Computed values

Task: estimate the GGA-PBEsol result for CaCu2In (R-3m, No. 166).
Answer: unit cell volume (hexagonal axes) 243.4 Å³, number of formula units Z 3 and volume per atom 20.29 Å³

Q: What does GGA-PBEsol give for Sc3AlN4 (C2/m)?
A: The unit cell volume is 168.4 Å³ and the number of formula units Z is 2.

Q: What does GGA-PBE give for RuOS (Pmn21, No. 31)?
A: The volume of the conventional unit cell (Z = 2) is 74.41 Å³ and the volume per atom is 12.40 Å³.

Task: estimate the r²SCAN result for NaK3H4 (Pmmm).
Answer: cell volume 163.3 Å³ and number of formula units Z 1